Calculated properties

Au₃Ta₂ (I4/mmm) by DFT-PBEsol → unit cell volume (Z = 2) 169.9 Å³, volume per atom 16.99 Å³
CdPbBr₄ (P2/m) by rev-vdW-DF2 → unit cell volume 192.7 Å³, number of atoms in the cell 6, volume per atom 32.12 Å³
WNb2 (P-3m1) by DFT-PBEsol → unit cell volume 50.17 Å³, number of atoms in the cell 3, volume per atom 16.72 Å³
Rb₃NaB₂O₆ (P3̄m1) by DFT-r2SCAN → unit cell volume (12 atoms) 207.8 Å³
HfZrN₂ (P4/mmm) by DFT-PBEsol → unit cell volume 46.25 Å³, number of formula units Z 1, volume per atom 11.56 Å³
Al₄CuPtBa₂ (Amm2) by HSEsol → unit cell volume (Z = 2) 376.0 Å³
TiW₂Ta (Pm) by HSE12s → unit cell volume 65.60 Å³, number of formula units Z 1, volume per atom 16.40 Å³
SrTaO₇S (R3̄m) by DFT-r2SCAN → unit cell volume (hexagonal axes) 777.6 Å³, number of atoms in the cell 60
LaFeGa5 (P4/mmm) by PET-OMat-S (machine-learned potential) (remark: not the ground state) → unit cell volume 133.7 Å³, number of formula units Z 1
Sc₂O₃HF (Pm) by DFT-r2SCAN → unit cell volume 75.53 Å³, number of atoms in the cell 7
CoTi₂O₅ (cobalt dititanate) (Cmcm) by DFT-HSE06 → unit cell volume 363.2 Å³, number of formula units Z 4, volume per atom 11.35 Å³
Re₂WCa₂O₁₂ (C2/c) by DFT-r2SCAN → unit cell volume (68 atoms) 973.8 Å³